At the PBEsol level, Ti₂WAl in Fm3̄m shows an e-ph coupling constant of 0.432 and an electron mean free path at 300 K of 3.628 nm. According to r²SCAN, IrSn2 in Fm-3m has an e-ph coupling constant of 0.476 and an electron mean free path at 300 K of 8.475 nm.